Calculated properties

Within r²SCAN, harmonic, at constant volume, Y2Pt3Ge5 (Ibam) (element: Y) is found to have a r2SCAN harmonic phonon heat capacity at 298 K of 238 J/(mol K).
Within DFT-r2SCAN, AuPd2Fe (R3m) is found to have an energy above the hull (EAH) of 70 meV per atom, an E_coh of 4.16 eV atom⁻¹, a D(E_F) of 0.59 per eV per atom, a bare linear specific-heat coefficient γ_b of 5.52 mJ/(mol K²), a D_calc of 12.81 g/cm^3 and a spin-orbit-corrected formation energy per atom of -0.092 eV atom⁻¹.
Within DFT-r2SCAN, V2Mn2Co2GeSi (P-4m2) is found to have an energy above the hull (EAH) of 145 meV per atom, an E_coh of 4.50 eV atom⁻¹, a D(E_F) of 0.47 per eV per atom, a bare linear specific-heat coefficient γ_b of 8.96 mJ/(mol K²) and a D_calc of 7.81 g/cm^3.
Within DFT-r2SCAN, Al5Ni4Y2 (Fmmm) is found to have an energy above the hull (EAH) of 84 meV per atom, an E_coh of 4.65 eV atom⁻¹, a D(E_F) of 0.39 per eV per atom, a bare linear specific-heat coefficient γ_b of 10.0 mJ/(mol K²) and a D_calc of 5.09 g/cm^3.
Within r²SCAN+U, Pd2NiAgO6 (C2/m) is found to have a heat capacity at constant volume (50 K) of 32 J/(mol K), a heat capacity at constant volume (100 K) of 71 J/(mol K), a heat capacity at constant volume (200 K) of 145 J/(mol K), a heat capacity at constant volume (298 K) of 188 J/(mol K), a heat capacity at constant volume (600 K) of 231 J/(mol K) and a heat capacity at constant volume (1000 K) of 243 J/(mol K).
Within PET-OMat, harmonic, at constant volume, on a structure that the potential relaxed and DFT didn't, Hf2CoO5 (Cmc21) is found to have a constant-volume heat capacity C_V at 298 K (MLIP, harmonic approximation) of 155.2 J/(mol K).
Within r²SCAN+rVV10, Ge50Te50 glass (remark: a learned potential made the glass) is found to have a phonon contribution to the entropy at 300 K of 5.44 k_B per atom and a zero-point energy of 21.2 meV per atom.
AlKCs2H6 (Fm-3m) was studied in DFT-PBEsol, where its softest optical mode frequency at q = 0 (negative if unstable) equals 67.42 1/cm, its relative permittivity ε_r (electronic contribution, averaged over directions) equals 3.653, its orientation-averaged linear thermal expansion coefficient α_L(300 K) equals 26.38 ppm/°C, its mode-averaged Grüneisen parameter at T = 300 K equals 1.292, its C_p at 300 K equals 151.5 J/(mol K) and its S at 298.15 K equals 201.8 J/(mol K).
Within r²SCAN+rVV10, CuSr2Cl6 (P21/c) is found to have an entropy of lattice vibrations at 50 K of 41.4 J/(mol K), an entropy of lattice vibrations at 100 K of 120.6 J/(mol K), an entropy of lattice vibrations at 200 K of 244.8 J/(mol K), an entropy of lattice vibrations at 298 K of 328.5 J/(mol K), an entropy of lattice vibrations at 600 K of 480.6 J/(mol K) and an entropy of lattice vibrations at 1000 K of 594.0 J/(mol K).
Cu3Co3Pt2 (C222) was studied in PBEsol+DMFT, where its Sommerfeld coefficient γ equals 155.76 mJ/(mol K²).
Al2Pt2FeMnTi2 (P-4m2) was studied in PBEsol+DMFT, where its Sommerfeld coefficient γ equals 30.360 mJ/(mol K²).
AlGaAs2 (P3m1) was studied in DFT-PBEsol, where its S at 298.15 K equals 122.64 J/(mol K).